We ran DFT-PBEsol on tetragonal CaAg2Si2 (#139) and found that its unit cell volume (Z = 2) is 185.2 Å³.

We ran DFT (r2SCAN) on trigonal K2NaH3 (#164) and found that its unit cell volume is 116.9 Å³ and its number of formula units Z is 1.

We ran DFT (r2SCAN) on tetragonal Zr2PdSb3 (#115) and found that its unit cell volume is 135.1 Å³ and its number of atoms in the cell is 6.

When hexagonal LiFe6P4 (#187) is calculated with DFT (LDA) (remark: doubtful: it relaxed to a cell whose proportions differ from the given one's by over 8%), the unit cell volume (Z = 1) is 117.9 Å³ and the volume per atom is 10.72 Å³.

We ran DFT-PBE on ferroelectric lithium niobate (#161) and found that its unit cell volume (hexagonal axes, Z = 6) is 326.1 Å³.

We ran DFT (LDA) on cubic LiZnP (lithium zinc phosphide) (#216) and found that its unit cell volume (Z = 4) is 176.5 Å³ and its volume per atom is 14.71 Å³.

When hexagonal SrAuP (#194) is calculated with DFT (r2SCAN), the unit cell volume (6 atoms) is 138.8 Å³ and the volume per atom is 23.13 Å³.

We ran PET-OMat-S (machine-learned potential) on orthorhombic Ta4CuAg2 (#65) and found that its unit cell volume is 237.4 Å³ and its number of formula units Z is 2.